DFT (r2SCAN) run on SrAl2O(BO3)2 in R-3c finished: heat of formation = -3.1 eV per atom
PBEsol+SOC run on tetragonal Co2AlGe in P4/mmm, #123 finished: computed bandgap energy = 0.0 eV
r2SCAN+rVV10 run on monoclinic MgCd2Cl6 in C2/m, #12 finished: out-of-plane distance between a layer's outermost nuclei = 2.93 Å, lattice strain on going from bulk to free-standing monolayer = -0.2 %, interlayer spacing in the crystal = 5.84 Å, d_min (interlayer, atom to atom) = 3.64 Å
MACE-MPA-0+D3(BJ) (machine-learned potential) run on chalcopyrite copper gallium telluride, uniaxial strain ∥ [110]: -3% finished: frequency of the lowest Γ-point optical mode (negative values denote imaginary frequencies) = 55.63 cm-1
r2SCAN+rVV10 run on triclinic C12H20CuN12Na2O18 in P-1, #2 finished: bulk-to-shear modulus ratio = 2.64, longitudinal wave speed cL = 4.88 km s⁻¹, transverse speed of sound = 2.45 km s⁻¹, Debye velocity = 2.74 km s⁻¹, Debye temperature (ΘD) = 392 K, minimum lattice contribution to the thermal conductivity = 1.3 W/(m K)
DFT (PBEsol) run on tetragonal TiNbCoSi2 in I-4m2, #119, under an applied pressure of 2.5 GPa (remark: without LO-TO splitting) finished: highest optical phonon frequency at Γ = 566 cm-1
hybrid DFT (HSE06) run on Li2Fe2Ru2O9 in P-3c1 finished: computed minimum vertical gap between the valence and conduction bands = 2.30 eV
DFT (r2SCAN) run on layered hexagonal MgMoN2 finished: energy separation between the two highest valence bands = 0.70 eV